DFT results

Q: What does optB86b-vdW give for ScHfGe4 in Pm?
A: The volume of the unit cell is 109.1 Å³ and the number of formula units Z is 1.

Q: What does r²SCAN give for Au2ZrAl in Fm-3m?
A: The volume of the unit cell (16 atoms) is 289.0 Å³.

Q: What does r2SCAN+rVV10 give for ordered NiSe0.5S0.5 in P-6m2?
A: The volume of the unit cell is 238.1 Å³, the number of atoms in the cell is 16 and the volume per atom is 14.88 Å³.

Q: What does LDA give for fluorite-type PtGa2?
A: The volume of the unit cell is 201.9 Å³ and the number of formula units Z is 4.

Task: estimate the r2SCAN0 result for ScSI in Pmmn.
Answer: volume of the unit cell (6 atoms) 186.1 Å³ and volume per atom 31.02 Å³

Task: estimate the PBEsol result for IrCo2Cu2Al in Imm2.
Answer: volume of the unit cell (Z = 2) 146.1 Å³

Q: What does r²SCAN give for Au2HgSnSSe3 in Cm?
A: The volume of the unit cell (16 atoms) is 433.4 Å³ and the volume per atom is 27.09 Å³.

Q: What does r²SCAN give for Sc4Ag3Ga in P4/mmm?
A: The volume of the unit cell (Z = 1) is 157.4 Å³ and the volume per atom is 19.67 Å³.

Task: estimate the MACE-MPA-0 (machine-learned potential) result for SrAuSe2 in C2/m (remark: doubtful: the cells may differ in a second way, such as a distortion that only some of them made, so their differences needn't come from the stated change).
Answer: volume of the unit cell 215.3 Å³ and number of atoms in the cell 8

Task: estimate the r2SCAN+rVV10 result for InS (indium(II) sulfide) in C2/m.
Answer: volume of the unit cell (Z = 4) 187.8 Å³ and volume per atom 23.48 Å³

Task: estimate the r2SCAN+rVV10 result for Al4PAs3 in P3m1.
Answer: volume of the unit cell 177.1 Å³ and number of formula units Z 1

Q: What does r2SCAN+U give for Li3WF7 in R3m?
A: The volume of the unit cell (hexagonal axes, 33 atoms) is 391.1 Å³ and the volume per atom is 11.85 Å³.